Computed values

Crystal & Space group & Functional & Result \\
\hline
Cu3Au12Zn & P4/mmm, No. 123 & DFT-r2SCAN & worst-axis ρ_0λ 11.1 ×10⁻¹⁶ Ω m² \\
HfZr3N4 & R-3m, No. 166 & DFT-r2SCAN & worst-axis ρ_0λ 8.54 ×10⁻¹⁶ Ω m² \\
La2PdSn6 & Amm2, No. 38 & DFT-r2SCAN & worst-axis ρ_0λ 92.0 ×10⁻¹⁶ Ω m² \\
La5CoAu2 & Pbam, No. 55 & DFT-r2SCAN & worst-axis ρ_0λ 32.6 ×10⁻¹⁶ Ω m² \\
Sr3Zn4Ga2 & C2/m & DFT-r2SCAN & worst-axis ρ_0λ 34.0 ×10⁻¹⁶ Ω m²; transport spin polarization 3 % \\
LaRuRhB2 & F222, No. 22 & DFT-r2SCAN & worst-axis ρ_0λ 34.7 ×10⁻¹⁶ Ω m² \\
AgAu2Zn2 & P4/mbm, No. 127 & DFT-r2SCAN & worst-axis ρ_0λ 13.9 ×10⁻¹⁶ Ω m² \\
Sc7Al3 & Immm, No. 71 & DFT-r2SCAN & worst-axis ρ_0λ 35.3 ×10⁻¹⁶ Ω m²; transport spin polarization -10 % \\